K2C3O3N3H in Cmcm | DFT (r2SCAN) | electron polaron coupling constant α 10.1 | Fröhlich α (holes) 13.1 | effective LO phonon energy ħω_LO 38 meV
Lu2SbO2 in I4/mmm | hybrid DFT (HSE06) (remark: without LO-TO splitting) | maximum zone-center phonon frequency (no LO-TO splitting) 577 cm-1
RbMgBO3 in P213, at 600 K | DFT (r2SCAN) | cubic anharmonic force as a percentage of the harmonic force at classical thermal displacements 20 | percent 4-phonon contribution to τ⁻¹ of heat-carrying phonons 16 | percentage contribution of tunneling to thermal conductivity 37
CaIn2P2 in P63/mmc, hexagonal, point defect S_{P}, Δμ at the growth limit of lowest defect ΔHf | r2SCAN with HSE06 band edges | charge-state +1 formation energy (EF at the VB maximum) 0.89 eV | charge-state -1 formation energy (EF at the VB maximum) 2.87 eV
Y2Mn4Ga3C3 in C2, monoclinic | DFT (r2SCAN) | magnetic moment per atom 0.16 μB per atom
PtSi/AlGaAs2(110) stack | r2SCAN with HSE06 band edges (remark: this method failed a lab check: a barrier's change between two contacts on one III–V crystal; this method failed a lab check: a barrier's change between two nitrides or other such compounds on Si or Ge) | n-type SBH 0.98 eV | p-type SBH 0.76 eV
tetragonal Cu2HgSiTe4(110) deposited on orthorhombic BiInO3(010) | r2SCAN+rVV10 with HSE06 band edges | band offset VBM(Cu2HgSiTe4) − VBM(BiInO3) 1.41 eV
barium superoxide in C2, monoclinic | DFT (r2SCAN) | C46 -8.4 GPa
α-AlF3 in R-3c, Mg on Al's site | hybrid DFT (HSE06) (remark: further charges may be stable) | free-to-bound emission linewidth at room temperature (electron capture in charge state 0) 1.06 eV
silver permanganate in P21/c, monoclinic, point defect Sr_{Ag} | r2SCAN with HSE06 band edges | number of unpaired electrons in the +1 charge state 0.00 | number of unpaired electrons in the 0 charge state 1
perovskite dysprosium orthogallate | hybrid DFT (HSE06) (remark: 4f levels left out) | calculated band gap Eg 5.80 eV
SrNiSn2Si in I4mm, tetragonal | PET-OMat-S (machine-learned potential) | softest optical mode frequency at q = 0 (negative if unstable) 92.66 cm-1
LaPd2Bi in Pmmn, orthorhombic | hybrid DFT (HSE06) | calculated band gap Eg 0.00 eV
Ba9Bi4C6H6Te4I5F17 in P3, trigonal | rev-vdW-DF2 | volumetric mass density 5.38 g/cc | E_hull (compound itself excluded from the hull) 26 meV per atom
VFeGa, (110) thin film, ~10 Å thick, outermost Ga replaced by In | PBEsol+DMFT | maximum PM-phase persistent d-shell moment 0.530 Bohr magnetons | largest instantaneous d-shell moment m_inst 1.911 Bohr magnetons | ratio of the quasiparticle effective mass to the band mass 1.496
C6N3S2F8 in P-1 | r2SCAN+rVV10 shifted to the HSE06 gap | refractive index in the long-wavelength limit 1.99 | electronic dielectric constant 3.97 | birefringence Δn at long wavelengths 0.440 | refractive-index anisotropy at 589 nm 2.055 | direct optical absorption onset E_onset at 1 μm⁻¹ 1.31 eV